First-principles data

According to HLE17, Zn substituting for Al (4-fold site) in LuAl3C3 (P63/mmc) (4.17% Zn) has a calculated highest occupied to lowest unoccupied eigenvalue gap of 0.000 eV.
At the HSE06+D3(BJ) level, the point defect Pb_Sn in Hf₂SnS₃Se₃ (P3m1) (1 of 4 replaced) (remark: doubtful: the k-mesh, or the interpolation on it, may be too coarse) shows a calculated highest occupied to lowest unoccupied eigenvalue gap of 0.060 eV.
According to DFT-LDA, In3Ga3PAs5 (Pm) has a calculated highest occupied to lowest unoccupied eigenvalue gap of 0.028 eV.
According to GGA-PBEsol, the point defect Bi_Te (site 7 of 8) in Hg₁₀SSeTe₈ (P1) (1 of 16 replaced) (remark: doubtful: the moment doesn't fit the electron count, so bands are partly filled on this k-mesh) has a calculated highest occupied to lowest unoccupied eigenvalue gap of 0.000 eV.